Crystal; Symmetry; System; Method; Surface energy referenced to the bulk and molecular H2 [J m⁻²]
tetragonal Sn3Ge2Si; I-4m2; (100) facet, d_slab = 4.3 Å, hydrogen termination; PET-OMat-S (machine-learned potential); 0.285